First-principles data

MnNaO₆Si₂ pyroxene; r2SCAN+U; computed electronic band gap: 1.33 eV
BaNiSr₂ (space group Cmcm); r2SCAN+rVV10; C_abs/V of a small sphere in water (400–700 nm): 33 μm²/μm³; C_abs/V of a small sphere in water (700–1350 nm): 6.8 μm²/μm³
Nb₅V (space group C2/m); DFT (r2SCAN); volumetric mass density: 8.17 g/cc
Y10FeAl3 (space group P63/mmc); DFT (r2SCAN); average Bader charge of Y: 0.94 e; average Bader charge of Fe: -2.86 e; average Bader charge of Al: -1.90 e
aluminum tetraoxycarbide (space group Cmc2₁); DFT (r2SCAN); LTC in the direction of easiest heat flow at room temperature from the phonon Boltzmann equation at the r2SCAN level: 59.75 W/m·K
erbium aluminum garnet (Er₃Al₅O₁₂); DFT (r2SCAN); longitudinal wave velocity vl: 7.35 km s⁻¹; transverse sound speed cT: 4.25 km s⁻¹; TD: 639 K [experimental value: Debye temperature = 630 K]
Ba₃Ga₃Zn₂ (space group C2/m); DFT (r2SCAN); 4p orbital population per Ga atom (occupied states): 3.0; normalized first moment of the occupied Ga 4p projected density of states about EF: -1.48 eV
(001)-oriented La₅SiTe₄ surface (space group I4/m); DFT (r2SCAN) (remark: on (001), N next to La, H to La and Si); dissociative adsorption barrier of gas-phase NH₃ (r2SCAN): 0.12 eV; activation barrier Ea for NH₃(ads) dissociation calculated with the r2SCAN functional: 0.97 eV; r2SCAN saddle-point energy for NH₃ dissociation: 0.12 eV; adsorption energy ΔE_ads of NH₃ dissociated into neighboring fragments, calculated with r2SCAN: -0.72 eV
Ca₆HfO₈ (space group Fm3̄m); r2SCAN+rVV10; magnetic moment: 0.00 μ_B/atom
P6₂22 NbGe₂ (101̄0)/F4̄3m SiC (110) stack; r2SCAN+rVV10 (remark: this method failed a lab check: work of separation); ideal work of separation: 2.66 J m-2
Mn₂Ni (space group Pnma); DFT (r2SCAN); V/N: 12.9 Å³ per atom
SrHg3 (space group P63/mmc), (10-10) surface, ending in 2 Hg over Hg; DFT (r2SCAN); surface energy: 0.49 J m-2
COZr₄ (space group Pnc2); DFT (r2SCAN); real part of the dielectric constant at a wavelength of 633 nm: 2.5; ε″(633 nm): 16
Cd₂(C₄O₄)(OH)₂ (space group Pbca); r2SCAN+rVV10; 2p orbital population per O atom (occupied states): 4.9; centroid of the occupied O 2p PDOS (E_VBM = 0): -4.29 eV
HfN₄TiZr₂ (space group Pmm2); rev-vdW-DF2; electronic density of states near the Fermi level (within about 0.2 eV): 0.296 states/eV per atom
Ir₆Ru₂V (space group C2/m); DFT (r2SCAN); reflectance at a wavelength of 450 nm: 72 %; reflectance at a wavelength of 550 nm: 73 %; reflectance at a wavelength of 633 nm: 74 %; reflectance at a wavelength of 650 nm: 74 %
CdI2-type tin diselenide; r2SCAN+rVV10 (remark: without LO-TO splitting); maximum zone-center phonon frequency (no LO-TO splitting): 250 1/cm
CoO₁₀P₂Ti₂ (space group P2₁/c); r2SCAN+U; distance to the convex hull: 0.0 meV atom⁻¹; volumetric mass density: 3.60 g/cc
Sn2WF8 (space group C2/m), 119Sn Mössbauer spectrum; r2SCAN+rVV10; Sn isomer shift relative to CaSnO₃ or SnO₂: 3.78 mm/s; Sn Mössbauer ΔEQ: 1.91 mm/s; Sn-site Vzz: -23.0 ×10²¹ V/m²; Sn quadrupolar asymmetry parameter ηQ: 0.11
titanium(IV) carbonate (space group P2₁/c); DFT (r2SCAN); vibrational free energy F_vib at T = 50 K: 111 meV atom⁻¹; vibrational free energy F_vib at T = 100 K: 110 meV atom⁻¹; vibrational free energy F_vib at T = 200 K: 102 meV atom⁻¹; vibrational free energy F_vib at T = 298 K: 89 meV atom⁻¹; vibrational free energy F_vib at T = 600 K: 19 meV atom⁻¹; vibrational free energy F_vib at T = 1000 K: -121 meV atom⁻¹
MnPb (space group P2₁3); DFT-PBEsol (remark: without LO-TO splitting); maximum zone-center phonon frequency (no LO-TO splitting): 172 1/cm
AsCoSc₂ (space group Amm2); DFT (r2SCAN); magnitude of CQ(As): 38.1 MHz; highest ν_NQR(As): 19.5 MHz
Ca12Pd6Bi (space group Im-3); DFT (r2SCAN); computed band gap with SOC: 0.00 eV
LiSbF4 (space group P213), (100) surface, ending in F over F, Sb and Li, from the bulk band edges; DFT (r2SCAN); surface ionization potential: 7.51 eV